DFT results

| Crystal | Space group | Functional | Result |
|---|---|---|---|
| LiNbO3-type MgSiO₃ | - | DFT (PBE) | unit cell volume (hexagonal axes, Z = 6) 258.9 Å³ |
| InBAl3N5 | R3m | DFT (r2SCAN) | unit cell volume (hexagonal axes) 315.0 Å³; number of formula units Z 3; volume per atom 10.50 Å³ |
| Y₅Ge₃C | P6₃/mcm, #193 | DFT (r2SCAN) | unit cell volume 406.1 Å³; number of atoms in the cell 18; volume per atom 22.56 Å³ |
| T2-Al₂MgC₂ | P3̄m1, #164 | hybrid DFT (HSE06) | unit cell volume (Z = 1) 56.70 Å³ |